Simulation summary

RhTi3Se6 [R-3] / r2SCAN / bulk modulus K: 73 GPa
beta-silicon nitride, $\mathrm{Hf_{Si}}$–$\mathrm{O_{N}}$ complex / r2SCAN / metastable E(+1/0) - E$_{VBM}$: 3.40 eV / metastable E(-2/-3) - E$_{VBM}$: 3.10 eV
L12 Cu3Au [Pm-3m] / BLYP / formation enthalpy: -0.04 eV atom⁻¹; vs measured: formation enthalpy -26.8 kJ/mol (L12)
PdPtP [Pnma] / r2SCAN / CIELAB lightness L*: 78 / a* coordinate in CIELAB color space: 3 / b*: 2 / colour coordinate C* (CIELAB): 4
FrIrO$_{3}$ [P6$_{3}$/mmc] / r2SCAN / net spin moment: 0.00 μB per atom
CeRhAl [Pnma] / r2SCAN / net spin moment: 0.23 μB per atom
wolframite-type scandium tantalate [P2/c], -1% uniaxial deformation along [010] / r²SCAN+SOC / average volume per atom: 11.6 Å³/atom
NaHoP$_{2}$O$_{7}$ [P2$_{1}$/c] / HSE06 (remark: 4f levels left out) / calculated E$_{g}$: 7.33 eV
lutetium niobate [C2/m] / r2SCAN / electron Fröhlich parameter α$_{e}$: 3.77 / conduction-band polaron binding energy: 249 meV / e⁻ polaron eff. mass: 3.4 mₑ / averaged LO-phonon energy E$_{LO}$: 63 meV
pseudocubic Si3P4 [P-43m], (100) surface / G0W0@r²SCAN, with the vacuum from r²SCAN / surface G0W0 ionization potential: 5.89 eV / surface G0W0 electron affinity: 4.73 eV
green phase Y211 / r2SCAN / vibrational contribution to the free energy at 50 K: 53 meV/atom / vibrational contribution to the free energy at 100 K: 51 meV/atom / vibrational contribution to the free energy at 200 K: 40 meV/atom / vibrational contribution to the free energy at 298 K: 20 meV/atom / vibrational contribution to the free energy at 600 K: -79 meV/atom / vibrational contribution to the free energy at 1000 K: -267 meV/atom
Sr$_{2}$Au$_{3}$ZnGa$_{4}$ [P-4m2] / PBEsol / mean density of states in a window of roughly ±0.2 eV centred on E$_{F}$: 0.436 states/eV per atom
VMnAs$_{2}$ [Pnnm] / r2SCAN / μ_V: 1.75 Bohr magnetons / μ_Mn: 3.70 Bohr magnetons / μ_As: -0.15 Bohr magnetons
amorphous In$_{40}$O$_{60}$, $\mathrm{Mn_{In}}$, mean of the individual site values / r2SCAN (remark: the same calculation in HSE06 failed its lab check; a learned potential made the glass) / E(+1/0) - E$_{VBM}$: 1.32 eV
Ba$_{20}$Ta$_{8}$O$_{39}$ [C2] / r2SCAN / G-modulus: 43.3 GPa / elastic modulus: 113 GPa / Poisson's ratio ν: 0.30 / ρ: 7.05 g/cm³ / bulk modulus −V(∂P/∂V): 94.5 GPa / universal anisotropy index (5G_V/G$_{R}$ + K$_{V}$/K$_{R}$ − 6): 0.20
Ca$_{2}$Au$_{3}$InGe$_{4}$ [P-4m2] / r2SCAN / imaginary part of the interband dielectric function at 3 eV: 17 / imaginary part of the interband dielectric function at 5 eV: 6.1
Ra2MnThO6 [Fm-3m] / r²SCAN+U shifted to the HSE06 gap / refractive index in the long-wavelength limit: 2.22 / ε$_{∞}$: 4.92 / real refractive index (589 nm): 2.31 / Abbe number: 17 / E$_{onset}$ (direct absorption, α = 1/μm): 3.84 eV / calculated energy difference ΔE (absorption onset minus band gap): 0.08 eV
SrFe2OS2 [Pmmn], (011) surface, ending in FeS2 over Sr / r2SCAN / γ$_{surf}$: 0.52 J m⁻²
Co$_{4}$NiIr$_{5}$ [Amm2] / r2SCAN / bulk modulus K: 286 GPa
Cs$_{2}$LiCrO$_{4}$ [Cc] / HSE06 / calculated minimum direct band gap: 2.50 eV
CrB [Cmcm], +1.5% shear strain between [001] and [010] / HSE06 / calculated E$_{g}$: 0.00 eV; vs measured: unstrained CrB (orthorhombic, Bf type, Cmcm): band gap 0 eV (metallic, no gap)
NbPt, (100) film, about 9 Å thick, with Ta for the outermost Nb / r2SCAN / mean density of states in a window of roughly ±0.2 eV centred on E$_{F}$: 1.006 states/eV per atom
CsNa$_{2}$BSeS$_{2}$ [Pmmn] / r²SCAN+rVV10 / formation enthalpy: -1.12 eV atom⁻¹
CaRh$_{6}$SiP$_{3}$ [P-6m2] / r2SCAN (remark: metallic, and in good metals electrons carry most of the heat) / bulk/shear modulus ratio: 3.00 / longitudinal speed of sound: 6.08 km/s / transverse acoustic velocity: 2.92 km/s / Debye velocity: 3.28 km/s / Debye temperature (Θ$_{D}$): 404 K / minimum lattice thermal conductivity: 1.1 W/(m K)